Calculated properties

L10 CoPt [P4/mmm, No. 123], biaxially strained by +4.5% in the (001) plane, cell otherwise fixed | PBEsol+DMFT | highest long-lived on-site d-electron moment in the paramagnetic (PM) phase 1.717 μ_B | maximum equal-time d-shell moment 1.965 μ_B | quasiparticle mass enhancement 5.325
Co6PtPd [P4/mmm], +3.6% uniaxial strain along [110] | PBEsol+DMFT | highest long-lived on-site d-electron moment in the paramagnetic (PM) phase 1.252 μ_B | maximum equal-time d-shell moment 1.764 μ_B | quasiparticle mass enhancement 2.986
tetragonal Ni2AuGa intermetallic [P4/mmm, No. 123] | PBEsol+DMFT | highest long-lived on-site d-electron moment in the paramagnetic (PM) phase 0.086 μ_B | maximum equal-time d-shell moment 0.988 μ_B | quasiparticle mass enhancement 1.473
WRu2Al6 [Fmmm] | PBEsol+DMFT | highest long-lived on-site d-electron moment in the paramagnetic (PM) phase 0.014 μ_B | maximum equal-time d-shell moment 1.386 μ_B | quasiparticle mass enhancement 1.037
tetragonal MgVCo4Ga2 intermetallic [P4/mmm, No. 123] | PBEsol+DMFT | highest long-lived on-site d-electron moment in the paramagnetic (PM) phase 0.291 μ_B | maximum equal-time d-shell moment 1.780 μ_B | quasiparticle mass enhancement 1.596
cubic Mn2IrSn intermetallic [F-43m, No. 216] | PBEsol+DMFT (remark: not the ground state) | highest long-lived on-site d-electron moment in the paramagnetic (PM) phase 3.736 μ_B | maximum equal-time d-shell moment 3.863 μ_B
triclinic CuV2O6 (copper vanadium oxide) [P-1, No. 2], -1% uniaxial deformation along [001] | PBEsol+DMFT | highest long-lived on-site d-electron moment in the paramagnetic (PM) phase 0.802 μ_B | maximum equal-time d-shell moment 0.932 μ_B
orthorhombic MnO (manganese oxide) [Cmc2_1, No. 36] | PBEsol+DMFT | highest long-lived on-site d-electron moment in the paramagnetic (PM) phase 4.819 μ_B | maximum equal-time d-shell moment 4.837 μ_B
CrIr3 [Pm-3m] | PBEsol+DMFT | highest long-lived on-site d-electron moment in the paramagnetic (PM) phase 1.014 μ_B | maximum equal-time d-shell moment 2.256 μ_B
MnPt6Ni [P4/mmm] | PBEsol+DMFT | highest long-lived on-site d-electron moment in the paramagnetic (PM) phase 3.908 μ_B | maximum equal-time d-shell moment 4.026 μ_B
monoclinic TaNbAs2P2 [Cm, No. 8] | PBEsol+DMFT | highest long-lived on-site d-electron moment in the paramagnetic (PM) phase 0.000 μ_B | maximum equal-time d-shell moment 1.702 μ_B | quasiparticle mass enhancement 1.027
tetragonal Pd5Ni intermetallic [P4/mmm, No. 123], (110) facet, 5.8 Å thick | PBEsol+DMFT | highest long-lived on-site d-electron moment in the paramagnetic (PM) phase 0.846 μ_B | maximum equal-time d-shell moment 1.067 μ_B
BaIrRhO6 [P312], neutral O interstitial, 27-atom cell | PBEsol+DMFT | highest long-lived on-site d-electron moment in the paramagnetic (PM) phase 0.088 μ_B | maximum equal-time d-shell moment 1.290 μ_B
trigonal Ti3TaTl2C2 (titanium tantalum thallium carbide) [P3m1, No. 156], at p = 3 GPa | PBEsol+DMFT | highest long-lived on-site d-electron moment in the paramagnetic (PM) phase 0.103 μ_B | maximum equal-time d-shell moment 1.565 μ_B | quasiparticle mass enhancement 1.082
tetragonal NbRu4Ge3 (niobium ruthenium germanide) [I4/mmm, No. 139] | PBEsol+DMFT | highest long-lived on-site d-electron moment in the paramagnetic (PM) phase 0.128 μ_B | maximum equal-time d-shell moment 1.628 μ_B | quasiparticle mass enhancement 1.173
tetragonal MgSc3Ni2 intermetallic [P4/mmm, No. 123], (110) facet, 4.4 Å thick | PBEsol+DMFT | highest long-lived on-site d-electron moment in the paramagnetic (PM) phase 0.033 μ_B | maximum equal-time d-shell moment 1.010 μ_B | quasiparticle mass enhancement 1.035
cubic Zr6RhNi intermetallic [Pm-3, No. 200] | PBEsol+DMFT | highest long-lived on-site d-electron moment in the paramagnetic (PM) phase 0.053 μ_B | maximum equal-time d-shell moment 1.247 μ_B | quasiparticle mass enhancement 1.038
trigonal TiPtSe3Te [P3m1, No. 156], neutral H interstitial defect, 24 atoms/cell | PBEsol+DMFT | highest long-lived on-site d-electron moment in the paramagnetic (PM) phase 0.329 μ_B | maximum equal-time d-shell moment 1.509 μ_B
orthorhombic La4CoPdN4 (lanthanum cobalt palladium nitride) [Cmmm, No. 65] | PBEsol+DMFT | highest long-lived on-site d-electron moment in the paramagnetic (PM) phase 1.905 μ_B | maximum equal-time d-shell moment 2.189 μ_B
ω-Fe [P6/mmm, No. 191] | PBEsol+DMFT | highest long-lived on-site d-electron moment in the paramagnetic (PM) phase 1.902 μ_B | maximum equal-time d-shell moment 2.457 μ_B | quasiparticle mass enhancement 4.675
NiAgIn4 [P4/nbm], 1 + 1 superlattice | PBEsol+DMFT | highest long-lived on-site d-electron moment in the paramagnetic (PM) phase 0.041 μ_B | maximum equal-time d-shell moment 0.943 μ_B | quasiparticle mass enhancement 1.092
hexagonal WMo2Se6 (tungsten molybdenum selenide) [P-6m2, No. 187] | PBEsol+DMFT | highest long-lived on-site d-electron moment in the paramagnetic (PM) phase 0.019 μ_B | maximum equal-time d-shell moment 1.748 μ_B
tetragonal MnNi5Al4 intermetallic [P4/mmm, No. 123] | PBEsol+DMFT | highest long-lived on-site d-electron moment in the paramagnetic (PM) phase 3.531 μ_B | maximum equal-time d-shell moment 3.684 μ_B
tetragonal RhCo4 intermetallic [I4/mmm, No. 139], (101) facet, 10.1 Å thick | PBEsol+DMFT | highest long-lived on-site d-electron moment in the paramagnetic (PM) phase 1.367 μ_B | maximum equal-time d-shell moment 1.819 μ_B | quasiparticle mass enhancement 2.645